Calculated properties

formula; symmetry; method; S_vib at 50 K [J/(mol K)]; S_vib at 100 K [J/(mol K)]; S_vib at 200 K [J/(mol K)]; S_vib at 298 K [J/(mol K)]; S_vib at 600 K [J/(mol K)]; S_vib at 1000 K [J/(mol K)]; measured
WAlSr2O6; I4/mmm; r2SCAN+U; 13; 53; 137; 208; 359; 481; -
TiZnY2O6; R3; DFT-r2SCAN; 12; 47; 129; 200; 352; 474; -
GaNaK2P2; Ibam; r2SCAN+rVV10; 20.4; 68.4; 147.6; 201.6; 303.0; 378.6; -
alpha-lead dioxide (PbO2); -; DFT-r2SCAN; 7.5; 22.2; 50.1; 72.3; 119.1; 155.7; PbO2 (P42/mnm): standard entropy 68.6 J/(mol K) (298 K)
Suzuki-type MgLi6Br8; -; DFT-r2SCAN; 74; 212; 422; 560; 814; 1004; -
IrSbS; Pca2_1; DFT-r2SCAN; 5.7; 23.4; 58.5; 84.3; 133.8; 171.3; -
Am4OBr6; P6_3mc; r2SCAN+rVV10; 110; 242; 408; 513; 701; 840; -
BaSnF4; P4/nmm; r2SCAN+rVV10; 24.6; 68.4; 141.6; 193.8; 293.4; 369.0; -
SnV3O8; P1; r2SCAN+U; 6; 31; 108; 185; 360; 505; -
Hg2AgRb2Cl8; C2/m; r2SCAN+rVV10; 122; 264; 454; 575; 796; 961; -
Sr5As3O12Cl apatite; -; DFT-r2SCAN; 52; 168; 368; 519; 836; 1090; -
In2CuPS2; I-4m2; DFT-r2SCAN; 28.2; 73.2; 146.4; 198.6; 298.2; 373.8; -
Ca2Ba2P2O; I4/mmm; r2SCAN+rVV10; 25.9; 79.8; 168.7; 230.3; 347.2; 435.4; -
Zn2MgS3; Cmc2_1; DFT-r2SCAN; 15.6; 50.4; 117.6; 168.0; 266.4; 342.0; -
PtP2O6F2; P-3; r2SCAN+rVV10; 13; 45; 116; 177; 322; 449; -
Sr2IrO8H8; P2_1/c; DFT-r2SCAN; 23; 78; 190; 287; 509; 701; -
Al3AgAs2Te2; P-4m2; r2SCAN+rVV10; 46.4; 108.8; 207.2; 276.8; 409.6; 509.6; -
ZnSr2O3; Pnma; DFT-r2SCAN; 10.2; 40.2; 102.0; 150.0; 246.6; 321.0; -
CsNO2; P3121; DFT-r2SCAN; 32.4; 70.0; 117.2; 146.8; 204.8; 251.6; CsNO2 (cubic, Pm-3m): standard entropy 181.2 J/(mol K) (298 K)
AlGaSrTe4; P4/nbm; r2SCAN+rVV10; 53.2; 126.7; 227.5; 292.6; 411.6; 500.5; -
AuRbCsSb; P2_1/m; r2SCAN+rVV10; 63.2; 119.6; 184.4; 223.6; 292.8; 343.6; -
K3OCl; Pnma; r2SCAN+rVV10; 34.0; 82.5; 153.0; 199.0; 283.5; 347.0; -
GaLa2N3; C2/c; DFT-r2SCAN; 12.6; 43.8; 103.2; 149.4; 243.6; 318.0; -
Sc2MnMg2S6; C2/m; DFT-r2SCAN; 18; 77; 204; 298; 480; 618; -